DFT results

| Formula | Symmetry | System | Functional | Remark | Result |
|---|---|---|---|---|---|
| Au₂BaMg₃ | P6/mmm, #191 | - | r²SCAN | - | calculated bandgap 0.00 eV |
| CaI₆Mg₂ | C2/m, #12 | - | PET-OMat-S+D3(BJ) (machine-learned potential) | - | G_H 6.29 GPa; Hill Young's modulus E_H 16.50 GPa; ν_H 0.312 |
| C₅Rh₃Sr₄ | C2/m, #12 | - | r²SCAN | - | CIELAB lightness L* 67; CIELAB a* -1; CIE b* 1; CIELAB chroma C* 1 |
| AsGeLa₄Se₂ | P2/m, #10 | (001) surface plane, top layer half a plane of AsSe, then 2 La | r2SCAN+rVV10 | - | vertical relaxation of surface arsenic (negative towards the centre of the slab) -0.26 Å; vertical relaxation of surface selenium (negative towards the centre of the slab) -0.21 Å |
| O₆SbSn₂ | P4₂/mnm, #136 | (110) surface plane | r²SCAN | - | surface energy 0.61 J m⁻² |
| CrF₅Ga | C2/c, #15 | - | r2SCAN with spin–orbit coupling | - | magnetocrystalline anisotropy constant 0.35 MJ/m³; MAE 0.20 meV per magnetic atom |
| CrFeGeMn | F-43m, #216 | - | r²SCAN | - | mean Bader atomic volume of chromium 11.2 Å³; mean Bader atomic volume of manganese 11.4 Å³; mean Bader atomic volume of iron 12.3 Å³; mean Bader atomic volume of germanium 15.7 Å³ |
| delta-CW | - | +3% (11-20) biaxial strain, out-of-plane dimension fixed | PET-MAD-S 1.6 (machine-learned potential) | - | frequency of the lowest Γ-point optical mode (negative values denote imaginary frequencies) 519.5 cm^-1 |
| GeInPt₂Sr | P2₁/m, #11 | - | r²SCAN | - | mean Bader atomic volume of strontium 18.2 Å³; mean Bader atomic volume of platinum 26.0 Å³; mean Bader atomic volume of indium 20.5 Å³; mean Bader atomic volume of germanium 16.1 Å³ |
| substitutional Si on the Ga/In site at the TiN(001)/In₀.₅Ga₀.₅As(001) interface | - | 1.44·10¹⁴ at./cm² | r²SCAN | a nearly equal site gives another shift; the Fermi level reaches a band edge; an idealized interface; this method failed its lab check on Si and Ge | change in the conduction-band Schottky barrier with dopant segregation (doped − undoped) -0.01 eV |
| RhAsS | Pca21 | at 600 K | r²SCAN | - | lattice contribution to the thermal conductivity 13 W/(m K); isotope-pure lattice thermal conductivity (LTC) 13 W/(m K); phonon thermal conductivity κ_ph in grains of size 100 nm 8.1 W/(m K); lattice thermal diffusivity α_L 5.3 mm²/s; isochoric heat capacity Cv 2.45 MJ/(m³ K); anharmonic linewidth/frequency (heat-capacity-weighted, %) 0.63 |
| C₁₂H₁₈Fe₃N₄O₁₈ | P-1, #2 | - | HSE | - | calculated E_g^dir 1.56 eV |